Simulation summary

crystal & space group & system & theory & remark & result \\
\hline
SiSe4 & I-42d & - & r2SCAN+rVV10 & - & density 4.32 g/cm^3; atomisation energy per atom 3.31 eV/atom \\
MnRhIr2 & P4/mmm & - & r²SCAN & - & Im ε_inter at ħω = 3 eV 20; Im ε_inter at ħω = 5 eV 5.6 \\
Li2MgBr4 & Cmmm & - & r²SCAN & - & highest phonon frequency ω_max 343 1/cm; highest long-wavelength LO phonon frequency ωLO 343 1/cm; average phonon frequency ⟨ω⟩ 146 1/cm; Debye temperature from the mean phonon frequency 281 K; maximum phonon gap width Δω_max 0 1/cm; energy of zero-point lattice vibrations 27.2 meV/atom \\
Pb(SeO3)2 & P21/c & - & r²SCAN & - & dE_g/dP 100 meV/GPa; calculated band-gap deformation potential dE_g/d ln V -3.12 eV; calculated dE_g^dir/d ln V -2.60 eV; inverse volume compressibility 31.1 GPa \\
a-Si34.3Ca3O45.2N17.6 & - & - & r2SCAN+rVV10 & a learned potential made the glass; this method failed its lab check; its conductivities tend to be low & vibrational thermal conductivity at 600 K in the Allen–Feldman model 1.17 W/m-K \\
Mg2Ga2Se2S3 & P-3m1 & - & r2SCAN+rVV10 & - & dν/dP of the highest-wavenumber mode 6.0 cm-1/GPa; Grüneisen parameter of the highest-frequency mode 0.52; lowest mode gamma of vibrations at 50 cm-1 or higher -0.8; bulk modulus of elasticity 40 GPa \\
In5Se5Br & Pmn21 & - & r2SCAN+rVV10 & - & E_hull 12 meV/atom; atomisation energy per atom 3.26 eV/atom; density 5.92 g/cm^3 \\
CoHfF6 & R-3 & - & HSE & - & high-frequency dielectric constant ε∞ 2.13; real part of the refractive index 1.46; birefringence Δn 0.004; below-gap reflectance 0.035; electronic dipole polarizability 7.75 Å³ per formula unit \\
protactinium diantimonide (PaSb2) & P4/nmm & - & r2SCAN+rVV10 & - & Sb 5p-band center vs. EF (occupied states) -2.94 eV \\
AgRb2GaF6 & P-3m1 & - & r2SCAN+SOC & - & formation energy per atom -2.63 eV/atom \\
Ba5Se4S & Immm & lanthanum at the barium position, 4i site, fractional coordinates 0, 0, 0.4, growth regime where this defect forms most readily & r2SCAN+rVV10 with HSE06 band edges & - & formation energy (EF = Eg/2) -0.86 eV \\
Li2Cd5O5(013) slab & Amm2 & - & r²SCAN & - & surface energy γ 0.84 J/m2 \\
La2In3Ge3 & Pmmm & - & r²SCAN & - & mean Bader effective charge QB of La 1.32 e; mean Bader effective charge QB of In -0.14 e; mean Bader effective charge QB of Ge -0.74 e \\
La2ZrPt4Ga3 & P-4m2 & - & r²SCAN & - & plasma energy 3.49 eV; RMS Fermi velocity 3.76 ×10⁵ m/s; product of resistivity and mean free path 16.2 ×10⁻¹⁶ Ω m²; lowest plasma frequency ωp 1.48 eV; largest intraband plasma frequency 4.14 eV; electrical resistivity times electron mean free path (ρ·λ) for transport along the best axis 11.4 ×10⁻¹⁶ Ω m² \\
cesium tetrabromomercurate(II) (Cs2HgBr4) & P21/c & - & HSE & - & calculated band gap 3.66 eV \\
AgAuIn2O4 & P-6m2 & hydrogen interstitial defect, reservoirs: phases into which the host would decompose & r2SCAN with HSE06 band edges & - & ΔEf(q = +1) with the Fermi energy at the VBM 1.25 eV; ΔEf(q = 0) with the Fermi energy at the VBM 1.91 eV \\